Simulation summary

Within r2SCAN+rVV10, Ag2 Ba1 S2 Se2 Si1 (C2) is found to have a mean atoms-in-molecules (AIM) basin volume for Ag of 22.2 Å3, a mean atoms-in-molecules (AIM) basin volume for Ba of 26.4 Å3, a mean atoms-in-molecules (AIM) basin volume for Si of 6.7 Å3, a mean atoms-in-molecules (AIM) basin volume for Se of 30.5 Å3 and a mean atoms-in-molecules (AIM) basin volume for S of 27.4 Å3.
Within DFT (r2SCAN), La1 Si1 Sn1 (Cmcm) is found to have a wavelength at the reflectance minimum of 400 nm and a reflectance at the dip of 46 %.
Cl2 Cs1 O3 Se1 Y1 (P2_1/c) was studied in hybrid DFT (HSE06), where its calculated direct band gap equals 6.00 eV and its bandgap calculated with spin–orbit coupling (SOC) equals 5.95 eV.
Within r2SCAN+rVV10, GeSi7 (P-43m) is found to have a calculated band gap of 0.55 eV.